First-principles data

## Sr₂Bi₃ (Immm, #71)
DFT-HSE06 results
conventional cell volume: 355.1 Å³
number of formula units Z: 2